First-principles data

| Formula | Method | Remark | Result | measured |
|---|---|---|---|---|
| Pnma MoO3(100) on Pm-3m ScF3(110) | r²SCAN+rVV10 | - | work of separation 0.390 J/m²; shortest distance across 2.48 Å; interface dipole -1.61 eV | - |
| RbCaF3(110)/CuInSe2(101) | r²SCAN+rVV10 | - | work of separation 0.730 J/m²; shortest distance across 2.14 Å; interface dipole -1.32 eV | - |
| SrGa4(103)/AlInN2(110) [wurtzite (10-10)] | r²SCAN+rVV10 | this method failed a lab check: work of separation | work of separation 1.64 J/m² | - |
| VN(100)/PdS(001) | r²SCAN+rVV10 | this method failed a lab check: work of separation | work of separation 1.40 J/m² | - |
| P6222 NbSi2(10-10) on Pnma LaRhO3(001) | r²SCAN+rVV10 | this method failed a lab check: work of separation | work of separation 3.24 J/m² | - |
| Mo3Al2C(110)/cubic HfO2(110) | r²SCAN+rVV10 | this method failed a lab check: work of separation | work of separation 2.17 J/m² | - |
| K3Sb(0001)/Bi2Te3(0001) | r²SCAN+rVV10 | - | work of separation 0.438 J/m²; shortest distance across 3.40 Å; interface dipole -2.11 eV | - |
| Im-3m Na(100) on P-62m Yb3Si5(10-10) | r²SCAN+rVV10 | - | work of separation 1.05 J/m²; shortest distance across 2.96 Å | - |
| Al(100)/Zr3AlN(001) | r²SCAN+rVV10 | - | work of separation 2.80 J/m²; shortest distance across 2.65 Å; contact potential 0.451 eV | - |
| Tl2PtCl6(100)/LiO(10-12) | r²SCAN+rVV10 | - | work of separation 0.55 J/m²; shortest distance across 2.28 Å; interface dipole 0.66 eV | - |
| Li2S(110)/rhombohedral BaTiO3(11-20) | r²SCAN+rVV10 | - | work of separation 1.21 J/m²; shortest distance across 2.01 Å; interface dipole 1.16 eV | - |
| LaCd(100)/NiGe(001) | r²SCAN+rVV10 | - | work of separation 3.11 J/m²; shortest distance across 2.84 Å; contact potential -1.69 eV | - |
| CrB-type TaB(111)–TiAl(101) interface | r²SCAN+rVV10 | - | work of separation 4.05 J/m²; work of adhesion (at most twice the metal's surface energy) 4.05 J/m²; contact angle 12 degrees; spacing 1.89 Å | - |
| cubic GaN(110)/SiC2N4(110) | r²SCAN+rVV10 | - | work of separation 0.29 J/m²; shortest distance across 2.02 Å; interface dipole -0.31 eV | - |
| P-3m1 ZrSe2(0001) on F-43m BP(111)B | r²SCAN+rVV10 | - | work of separation 0.443 J/m²; shortest distance across 2.10 Å; interface dipole 0.0847 eV | - |
| F-43m ZnSe(110) on R3m BaTiO3(11-20), fit 2 | r²SCAN+rVV10 | - | work of separation 0.753 J/m²; shortest distance across 1.95 Å; interface dipole 1.01 eV | - |
| ZrMo2(110)/Cs2SnCl6(110) | r²SCAN+rVV10 | this method failed a lab check: work of separation | work of separation 1.78 J/m² | - |
| BaAgSb(10-10)/RbTmS2(0001), coincidence cell 2 | r²SCAN+rVV10 | - | work of separation 0.149 J/m²; shortest distance across 3.29 Å; interface dipole 1.40 eV | - |
| RuP2(010)/As2Te3(001) | r²SCAN+rVV10 | - | work of separation 0.76 J/m²; shortest distance across 2.37 Å; interface dipole 0.62 eV | - |
| Imm2 SrSi6N8(100) on Pmn21 AgCd2GaS4(100) | r²SCAN+rVV10 | - | work of separation 1.76 J/m²; shortest distance across 1.89 Å; interface dipole 0.16 eV | - |
| TaIrTe4(001)/Au(110), coincidence cell 4 | r²SCAN+rVV10 | - | work of separation 0.982 J/m²; shortest distance across 2.66 Å; contact potential -0.620 eV | - |
| Mo(110)/ZnSnSb2(110) | r²SCAN+rVV10 | this method failed a lab check: work of separation | work of separation 2.46 J/m² | - |
| two-layer VS2 | r²SCAN+rVV10 | this method failed a lab check: work of separation | work of separation 0.323 J/m² | - |
| Ti3AlC(110)/YB12(110) | r²SCAN+rVV10 | - | work of separation 5.60 J/m²; shortest distance across 2.10 Å; contact potential -1.98 eV | - |
| molybdenum disilicide-type WSi2(001)–CuZn(110) interface | r²SCAN+rVV10 | - | work of separation 2.80 J/m²; work of adhesion (at most twice the metal's surface energy) 2.80 J/m²; contact angle 43 degrees; spacing 1.90 Å | - |
| Pt3Ge(112)/KLaO2(10-14) | r²SCAN+rVV10 | this method failed a lab check: work of separation | work of separation 1.34 J/m² | - |
| I-42d CuInTe2(001) on Fm-3m MgSe(100) | r²SCAN+rVV10 | - | work of separation 0.28 J/m²; shortest distance across 2.98 Å; interface dipole 0.34 eV | - |
| PbBr2(001)/Bi2O2S(021) | r²SCAN+rVV10 | - | work of separation 0.32 J/m²; shortest distance across 2.26 Å; interface dipole 0.64 eV | - |
| I-42d AgGaSe2(110) on Fm-3m CaSe(100) | r²SCAN+rVV10 | - | work of separation 0.509 J/m²; shortest distance across 2.54 Å; interface dipole 1.44 eV | - |
| Al2O3(01−12) (corundum type)–Sn(100) interface | r²SCAN+rVV10 | this method failed a lab check: a work of adhesion's change between two substrates | work of separation 0.56 J/m²; work of adhesion (at most twice the metal's surface energy) 0.56 J/m²; contact angle 94 degrees | Sn on Al2O3: work of adhesion = 0.204 J/m² (liquid metal, at metal's melting point) |
| BaSrTi2O6(100) [perovskite (110)]/trigonal Si3N4(10-10) | r²SCAN+rVV10 | - | work of separation 2.81 J/m²; shortest distance across 1.62 Å; interface dipole -3.13 eV | - |
| Fm-3m GeTe(111) on P-3m1 CaZn2P2(0001) | r²SCAN+rVV10 | - | work of separation 0.57 J/m²; shortest distance across 2.51 Å; interface dipole -0.38 eV | - |